We ran r2SCAN+rVV10 on Ir1 Te2 [No. 164] and found that its net moment m per formula unit is 0.00 μ_B. We ran DFT-r2SCAN on Ti3Tc2H2 [I4/mmm] and found that its total spin moment per formula unit is 0.00 μB. We ran DFT-r2SCAN on Ba1 S4 Sn2 [No. 40] and found that its total spin moment per formula unit is 0.00 μB. We ran DFT-r2SCAN on EuPdGa2 [Cmcm] and found that its magnetic moment is 7.13 μB per formula unit. We ran DFT-PBE on B4 La1 Ni4 Sc1 [No. 5] and found that its total magnetic moment is 0.00 μB/formula unit. We ran PBE+U on NiCrO3 [R3] (remark: another spin order may be lower) and found that its total magnetic moment per formula unit is 0.87 μB. We ran r2SCAN+rVV10 on I1 Ir1 Te1 [No. 62] and found that its magnetic moment is 0.00 μB/formula unit. When Mn1 Ni2 O3 [No. 164] is calculated with DFT-PBE (remark: other calculations of this phase find no net moment), the total spin moment per formula unit is 7.67 μB. When C6 Mn2 P6 Ru1 [No. 162] is calculated with PBEsol+SOC (remark: not the ground state), the magnetic moment is 10.00 μB per formula unit. We ran DFT-r2SCAN on RbNa5Se3 [P-3m1] and found that its net moment m per formula unit is 0.00 μ_B. We ran DFT-r2SCAN on Au3 Ga2 Pt1 [No. 36] and found that its magnetic moment per formula unit is 0.00 μB. When LiAsTe2 [R-3] is calculated with DFT-r2SCAN, the total magnetic moment is 0.00 μB per formula unit. We ran DFT-r2SCAN on Co1 Pt2 Ti1 [No. 123] and found that its total magnetic moment is 0.00 μB per formula unit. We ran r2SCAN+rVV10 on 1T-HfS2 [No. 164] and found that its total magnetic moment per formula unit is 0.00 μB. When W3RhP2 [P-62m] is calculated with r2SCAN+rVV10, the total spin moment is 0.00 μB/formula unit. We ran DFT-PBE on half-Heusler MnPtSn [No. 216] and found that its magnetic moment is 3.54 μB per formula unit. We ran DFT-r2SCAN on N4 Sc1 Ti4 [No. 87] and found that its magnetic moment is 0.00 μB/formula unit. We ran r2SCAN+rVV10 on Cd1 Mn1 Te2 [No. 156] (remark: not the ground state) and found that its net moment is 5.0 μB/formula unit. We ran LDA+SOC on Cd1 Mn2 Si1 [No. 123] (remark: another spin order may be lower) and found that its magnetic moment is 4.28 μB/formula unit. We ran DFT-r2SCAN on Mg1 P2 Si1 [No. 14] and found that its total spin moment per formula unit is 0.00 μB. We ran DFT-r2SCAN on Cs2 Mn3 S4 [No. 72] and found that its total magnetic moment is 0.00 μB per formula unit. We ran DFT (LDA) on Br3 Cl3 Cr1 Mn1 [No. 146] and found that its total magnetic moment is 0.00 μB per formula unit. We ran r2SCAN+rVV10 on B1 Cl1 Ho4 O7 [No. 14] (remark: 4f moments left out) and found that its total magnetic moment per formula unit is 0.00 μB. When monoclinic Lu4Al2O9 is calculated with DFT-HSE06, the total magnetic moment is 0.00 μB/formula unit.